Calculated properties

At the r²SCAN level, trigonal PbB2O3F2 in P31m shows a coherence fraction κC/(κP + κC) at 300 K from r2SCAN BTE calculations of 2 %, a highest-to-lowest directional ratio of lattice thermal conductivity κl at 300 K obtained by solving the BTE with r2SCAN force constants of 2.73, a minimum principal component of κph(300 K) from the BTE at the r²SCAN level of 4.29 W m-1 K-1, a mean relative phonon linewidth at 300 K (BTE, r2SCAN) of 1.2 %, a κL along the highest-κ direction at 300 K (r2SCAN, BTE) of 11.69 W m-1 K-1 and a κ-weighted median phonon MFP (r2SCAN, BTE, 300 K) of 57.0 nm. According to Boltzmann equation in r²SCAN, schiavinatoite (NbBO4) has a coherence fraction κC/(κP + κC) at 300 K from r2SCAN BTE calculations of 1 %, a direction-averaged lattice contribution to the thermal conductivity at 300 K from Boltzmann transport theory at the r2SCAN level of 38.28 W m-1 K-1, a highest-to-lowest directional ratio of lattice thermal conductivity κl at 300 K obtained by solving the BTE with r2SCAN force constants of 1.33, a minimum principal component of κph(300 K) from the BTE at the r²SCAN level of 34.53 W m-1 K-1, a mean relative phonon linewidth at 300 K (BTE, r2SCAN) of 0.7 % and a r2SCAN κph at 300 K for a crystallite size of 20 nm of 9.7 W m-1 K-1. According to r²SCAN, betaII-Li3VO4 has a coherence fraction κC/(κP + κC) at 300 K from r2SCAN BTE calculations of 2 %, a highest-to-lowest directional ratio of lattice thermal conductivity κl at 300 K obtained by solving the BTE with r2SCAN force constants of 1.52, a minimum principal component of κph(300 K) from the BTE at the r²SCAN level of 12.70 W m-1 K-1, a mean relative phonon linewidth at 300 K (BTE, r2SCAN) of 1.2 %, a κL along the highest-κ direction at 300 K (r2SCAN, BTE) of 19.37 W m-1 K-1 and a κ-weighted median phonon MFP (r2SCAN, BTE, 300 K) of 46.3 nm. According to r²SCAN, trigonal lithium cobalt selenide LiCoSe2 in P-3m1 has a coherence fraction κC/(κP + κC) at 300 K from r2SCAN BTE calculations of 1 %, a highest-to-lowest directional ratio of lattice thermal conductivity κl at 300 K obtained by solving the BTE with r2SCAN force constants of 5.95 and a fractional four-phonon contribution to the inverse lifetime of heat-carrying phonons at 300 K from Boltzmann transport theory at the r2SCAN level of 10 %. According to r²SCAN, perovskite CdSnO3 has a coherence fraction κC/(κP + κC) at 300 K from r2SCAN BTE calculations of 12 %, a highest-to-lowest directional ratio of lattice thermal conductivity κl at 300 K obtained by solving the BTE with r2SCAN force constants of 1.10, a minimum principal component of κph(300 K) from the BTE at the r²SCAN level of 3.96 W m-1 K-1, a mean relative phonon linewidth at 300 K (r2SCAN) of 3.3 %, a κL along the highest-κ direction at 300 K (r2SCAN, BTE) of 4.38 W m-1 K-1 and a κ-weighted median phonon MFP (r2SCAN, BTE, 300 K) of 34.1 nm. At the r²SCAN level, hexagonal radium cerium nitride RaCeN2 in P63/mmc shows a coherence fraction κC/(κP + κC) at 300 K from r2SCAN BTE calculations of 16 %, a lattice thermal conductivity anisotropy κ_max/κ_min at 300 K (r2SCAN) of 1.1, a lowest directional κL at 300 K (r2SCAN) of 1.93 W m-1 K-1, a mean relative phonon linewidth at 300 K (r2SCAN) of 7.8 %, a κL along the highest-κ direction at 300 K (r2SCAN, BTE) of 2.10 W m-1 K-1 and a κ-weighted median phonon MFP (r2SCAN, BTE, 300 K) of 4.6 nm. According to r²SCAN, orthorhombic barium titanium oxide Ba4Ti3O10 in Fmm2 has a coherence fraction κC/(κP + κC) at 300 K from r2SCAN BTE calculations of 16 %, a highest-to-lowest directional ratio of lattice thermal conductivity κl at 300 K obtained by solving the BTE with r2SCAN force constants of 1.77, a minimum principal component of κph(300 K) from the BTE at the r²SCAN level of 2.40 W m-1 K-1, a mean relative phonon linewidth at 300 K (BTE, r2SCAN) of 4.1 %, a κL along the highest-κ direction at 300 K (r2SCAN, BTE) of 4.24 W m-1 K-1 and a κ-weighted median phonon MFP (r2SCAN, BTE, 300 K) of 26.3 nm. According to r²SCAN, tetragonal zinc gallium sulfide ZnGa2S4 in P-42m has a coherence fraction κC/(κP + κC) at 300 K from r2SCAN BTE calculations of 0.0 %, a lattice thermal conductivity anisotropy κ_max/κ_min at 300 K (r2SCAN) of 1.2, a lowest directional κL at 300 K (r2SCAN) of 14.19 W m-1 K-1, a mean relative phonon linewidth at 300 K (r2SCAN) of 0.7 %, a κL along the highest-κ direction at 300 K (r2SCAN, BTE) of 16.75 W m-1 K-1 and a κ-weighted median phonon MFP (r2SCAN, BTE, 300 K) of 130.6 nm. According to r²SCAN, marcasite-type OsTe2 has a coherence fraction κC/(κP + κC) at 300 K from r2SCAN BTE calculations of 0.0 %, a lattice thermal conductivity anisotropy κ_max/κ_min at 300 K (r2SCAN) of 1.6, a lowest directional κL at 300 K (r2SCAN) of 24.44 W m-1 K-1, a mean relative phonon linewidth at 300 K (r2SCAN) of 0.2 %, a κL along the highest-κ direction at 300 K (r2SCAN, BTE) of 38.88 W m-1 K-1 and a κ-weighted median phonon MFP (r2SCAN, BTE, 300 K) of 85.2 nm. According to Boltzmann equation in r²SCAN, Li4P2O7 in P-1 has a coherence fraction κC/(κP + κC) at 300 K from r2SCAN BTE calculations of 9 %, a Tr(κL)/3 (r2SCAN, T = 300 K) of 5.74 W m-1 K-1, a highest-to-lowest directional ratio of lattice thermal conductivity κl at 300 K obtained by solving the BTE with r2SCAN force constants of 1.26, a minimum principal component of κph(300 K) from the BTE at the r²SCAN level of 4.97 W m-1 K-1 and a mean relative phonon linewidth at 300 K (r2SCAN) of 2.8 %.